KMgSb (space group P4/nmm) | DFT-PBEsol | unit cell volume (6 atoms): 187.9 Å³
SrPtAuBi$_{2}$ (space group P2$_{1}$/m) | r²SCAN+rVV10 | unit cell volume: 265.5 Å³ | number of atoms in the cell: 10
alpha-Sc | DFT-PBEsol | unit cell volume (2 atoms): 47.28 Å³
AgAsP$_{2}$S$_{6}$ (space group P2$_{1}$) | DFT (r2SCAN) | unit cell volume: 460.8 Å³ | number of atoms in the cell: 20